Cs (P63/mmc) | r2SCAN | number of electrons per f.u. not assigned to any atom 0.02
GaZnSc₃ (Cmcm) | r2SCAN | number of electrons per f.u. not assigned to any atom 0.25
IrCoBa₂ (R3m) | r2SCAN+rVV10 | number of electrons per f.u. not assigned to any atom 0.08
Al₃PtY₁₀ (P6₃/mmc) | r2SCAN | number of electrons per f.u. not assigned to any atom 0.77
Ga₄Mg₄Sr₅ (I4/m) | r2SCAN | number of electrons per f.u. not assigned to any atom 0.19
Y10In3As3 (P-62m) | r2SCAN | number of electrons per f.u. not assigned to any atom 0.46
Hf8Ni3Ag (P4/mmm) | r2SCAN | number of electrons per f.u. not assigned to any atom 0.43
Bi₃Tm₅ (Pnma) | r2SCAN+rVV10 | number of electrons per f.u. not assigned to any atom 0.13